{"formula": "Cd1 Hg2 I2 Te2", "sg": "I212121", "xc": "r²SCAN+rVV10", "density [g/cm³]": 6.79, "energy above competing phases [meV/atom]": 4, "cohesive energy [eV/atom]": 1.93}
{"formula": "BaS3 (barium trisulfide)", "sg": "P-421m", "experiment": "density = 3.94 g/cm³ (single crystal, X-ray density, X-ray diffraction)", "xc": "r²SCAN+rVV10", "density [g/cm³]": 3.95, "energy above competing phases [meV/atom]": -53, "cohesive energy [eV/atom]": 4.18}
{"formula": "RuBe3", "sg": "Fm-3m", "xc": "DFT (r2SCAN)", "volume [Å³ per atom]": 9.4}
{"formula": "Cd2HgZn2S5", "sg": "R3m", "case": "Ga substituting for Zn (site 2 of 2), 1 in 8", "xc": "DFT (LDA)", "remark": "doubtful: it includes the strain energy of another functional's geometry", "substitution energy [eV]": 1.04}
{"formula": "CuPN2", "sg": "I-42d", "xc": "r²SCAN+rVV10", "density [g/cm³]": 5.36, "energy above competing phases [meV/atom]": -14, "cohesive energy [eV/atom]": 4.64}
{"formula": "ordered Cs0.25K0.75Cl", "sg": "Pm-3m", "xc": "DFT (r2SCAN)", "remark": "doubtful: it includes the strain energy of another functional's geometry", "energy of mixing from KCl and CsCl in the Fm-3m structure [meV/atom]": 42.54}
{"formula": "ordered Mg0.25Zn0.75O", "sg": "P3m1", "xc": "DFT (PBEsol)", "remark": "doubtful", "static permittivity": 8.8}
{"formula": "Hf1 O8 Ti2 Zr1", "sg": "C222", "case": "+1.2% uniaxial strain along [001]", "xc": "DFT (PBEsol)", "energy relative to the unstrained cell [meV/atom]": 0.757, "uniaxial stress, positive in tension [GPa]": 1.674}